Simulation summary

1. NbRuRhGa (I-4m2): r2SCAN 400–700 nm absorption cross section per volume of a sphere in water in the small-particle limit 6.4 μm²/μm³, 700–1350 nm absorption cross section per volume of a sphere in water in the small-particle limit 3.8 μm²/μm³
2. TaWB (Cmcm): r2SCAN 400–700 nm absorption cross section per volume of a sphere in water in the small-particle limit 11 μm²/μm³, 700–1350 nm absorption cross section per volume of a sphere in water in the small-particle limit 4.9 μm²/μm³